[r²SCANh] SrMg₈Cd₇O₁₆ (P-1): ΔHf = -2.15 eV per atom
[vdW-DF2] BaY₂Ag₃ (P4/mmm): ΔHf = -0.37 eV per atom